First-principles data

crystal, space group, method, remark, DFT-r2SCAN reaction barrier for H2S dissociation starting from the free molecule and clean surface [eV]
Sr2PdIn3 (20-1), "Cm, No. 8", "the study of a molecule's splitting in DFT (r²SCAN, on a path from the gas that only a learned potential relaxed)", on the first side of (20−1), 0.00